Calculated properties

Compound & Symmetry & Theory & L* (CIELAB colour) & a* (CIELAB colour) & CIELAB b* & C* (CIELAB color) \\
\hline
BiSc₆Te₅ & C2/m & r2SCAN+rVV10 & 57 & 2 & -9 & 10 \\